Computed values

| compound | symmetry | system | functional | surface electron affinity [eV] |
|---|---|---|---|---|
| Ba₂Cu(OH)₆ | #14 | (001)-oriented surface, top layer O, then 2 H, Cu, half a layer of H and O, from the bulk band edges | DFT-r2SCAN | 3.02 |
| Ca2CoSbO6 | P21/c | (001) surface, ending in Ca2O2 over 2 O, from the bulk band edges | r2SCAN+U | 2.68 |